{"formula": "C4N5Se3", "sg": "No. 2", "case": "keeping the C4N5S3 lattice", "xc": "vdW-DF2", "calculated band-gap energy [eV]": 0.00}